Compound & Symmetry & System & Theory & Shortest distance between the two Fe atoms [Å] \\
\hline
cadmium iron sulfide (Cd$_{25}$Fe$_2$S$_{27}$) & R3m & far pair & r²SCAN & 6.652 \\